Simulation summary

formula	space group	system	theory	remark	result
trigonal Ga$_2$InPd$_2$Sr	#164	-	r2SCAN	-	mean Bader effective charge Q$_B$ of Sr 1.42 e; mean Bader effective charge Q$_B$ of Pd -0.90 e; mean Bader effective charge Q$_B$ of In 0.50 e; mean Bader effective charge Q$_B$ of Ga -0.06 e
rhombohedral Bi$_2$Ni$_3$S$_2$	#166	-	r2SCAN	-	n(Ni 3d) per atom summed over filled states 8.9; occupied Ni 3d band centre relative to E$_F$ -2.22 eV; n(Bi 6s) per atom summed over filled states 1.9; occupied Bi 6s band centre relative to E$_F$ -11.52 eV; n(Bi 6p) per atom summed over filled states 3.1; occupied Bi 6p band centre relative to E$_F$ -3.88 eV
monoclinic CeSrRb$_2$S$_4$	#10	-	r2SCAN+rVV10 shifted to the HSE06 gap	-	static index of refraction (electronic only) 2.14; electronic contribution to the dielectric constant 4.58; RI at 589 nm 2.32; long-wavelength birefringence 0.180; birefringence value (Δn) at λ = 589 nm 0.280; threshold energy for direct absorption of 1 per micrometer 2.48 eV
tetragonal Cu$_2$BaF$_8$	#82	-	r2SCAN	-	mean Bader effective charge Q$_B$ of Ba 1.79 e; mean Bader effective charge Q$_B$ of Cu 1.58 e; mean Bader effective charge Q$_B$ of F -0.62 e
rhombohedral SnMg$_2$SiO$_6$	#146	-	r2SCAN	-	crystal density 4.871 g cm⁻³; mean distance to the closest neighbouring atom 1.878 Å; lattice parameter a 5.029 Å; c-axis length 13.60 Å; average nearest-neighbor distance around Si (CN = 6) 1.820 Å; average nearest-neighbor distance around Sn (CN = 6) 2.066 Å
triclinic C$_{24}$H$_{24}$B$_2$O$_6$	#2	-	r2SCAN+rVV10	-	rate of change of the band gap with pressure -55.4 meV/GPa; theoretical derivative of the band gap with respect to ln V 0.66 eV; theoretical rate of change of the minimum vertical gap with the natural logarithm of volume 0.65 eV; bulk modulus 11.9 GPa
3R-GaAgO$_2$	-	-	r2SCAN	-	Fröhlich polaron constant α of conduction electrons 0.766; stabilisation energy of the electron polaron 49 meV; polaronic electron mass 0.41 mₑ; average LO phonon energy 64 meV
Ti3NiPd2	Cmmm	-	r2SCAN	-	electronic DOS at the Fermi energy 0.96 per eV per atom
monoclinic KInS$_2$O$_8$	#12	-	HSE06	-	theoretical lowest direct bandgap 6.16 eV; theoretical band gap with SOC 6.01 eV
orthorhombic In$_4$IrRuLa$_2$	#38	-	r2SCAN	-	E$_f$ -0.61 eV per atom
Cs5CaNi4F15	P63/mmc	-	r2SCAN+U	-	net magnetization 0.32 μB/atom
orthorhombic Sn$_7$Ni$_2$Ca$_3$	#65	-	r2SCAN+rVV10	-	bulk modulus 64 GPa
LuRh$_2$(110)/tellurium(10$\bar{1}$0) interface	-	-	r2SCAN+rVV10	-	shortest interfacial contact distance 2.58 Å; interface dipole (ID) -0.30 eV
IrPt2Sn4	R-3m	-	r2SCAN	-	modulus of rigidity 44.5 GPa; Young modulus 120 GPa; Poisson ratio 0.35; crystal density 11.9 g cm⁻³; bulk modulus 130 GPa; universal anisotropic index 0.35
In5Bi2Te	Cm	(010) surface, ending in In3Te over In2Bi2	r2SCAN+rVV10	-	work function 4.00 eV
trigonal Cr$_4$Ge$_2$CN	#164	spins alternating (11-20) planes	HSE06	-	net magnetization 0.00 μB/atom
orthorhombic SnSr$_2$S$_3$	#71	electrons as charge carriers	r2SCAN + spin-orbit coupling	-	absolute Seebeck coefficient S(T = 300 K) at doping level N = 1e+18 cm⁻³ -526 uV/K; absolute Seebeck coefficient S(T = 300 K) at doping level N = 1e+19 cm⁻³ -330 uV/K; absolute Seebeck coefficient S(T = 300 K) at doping level N = 1e+20 cm⁻³ -149 uV/K; absolute Seebeck coefficient S(T = 300 K) at doping level N = 1e+21 cm⁻³ -44 uV/K
MgScNb2N4	P2/m	C substituting for N (next to 2 Mg, 3 Nb and 1 Sc), 1 in 16	r2SCAN	doubtful: the cells may differ in a second way, such as a distortion that only some of them made, so their differences needn't come from the stated change	lattice parameter a 5.369 Å; b-axis lattice constant 3.092 Å; c-axis length 5.511 Å; ⟨d⟩ from the doped site to its 6 NNs 2.177 Å; ΔV/V (per-atom volumes) 1.304 %
Ca2LuS3	P-3m1	-	PBEsol	-	bulk modulus 76 GPa
Sr2FeUO6	P21/c	-	r2SCAN+U	-	saturation magnetisation μ_0M_s 0.00 T; lowest energy among non-FM spin configurations, referenced to FM -1 meV per magnetic atom
hexagonal SnCdYb	#189	-	r2SCAN	-	elastic constant C$_{11}$ 87.6 GPa; elastic constant C$_{12}$ 32.0 GPa; elastic constant C$_{13}$ 36.4 GPa; elastic constant C$_{33}$ 90.7 GPa; elastic constant C$_{44}$ 37.3 GPa
orthorhombic Ta$_2$ScS$_4$	#44	-	r2SCAN	-	cohesive energy (E$_{coh}$) 6.01 eV per atom; crystal density 6.91 g cm⁻³; SOC-corrected formation energy -1.472 eV per atom
triclinic C$_6$H$_6$AlIO$_2$	#2	at 0.5 GPa	SevenNet-0+D3(BJ) (machine-learned potential)	-	cell volume per atom 11.1 Å³/atom
tetragonal BiSn$_3$Rh$_4$Ba$_2$	#115	-	r2SCAN	-	n(Ba 5p) per atom summed over filled states 6.0; occupied Ba 5p band centre relative to E$_F$ -13.38 eV; n(Rh 4d) per atom summed over filled states 8.6; occupied Rh 4d band centre relative to E$_F$ -2.17 eV; n(Sn 5s) per atom summed over filled states 1.5; occupied Sn 5s band centre relative to E$_F$ -7.64 eV